| formula | symmetry | functional | calculated lowest direct bandgap [eV] | calculated E<sub>g</sub>^SOC [eV] | ρ<sub>calc</sub> [g cm⁻³] | energy above the convex hull of competing phases [meV per atom] |
|---|---|---|---|---|---|---|
| Ti<sub>5</sub>WO<sub>13</sub> | C2 | HSE | 3.53 | 3.50 | 5.20 | 54 |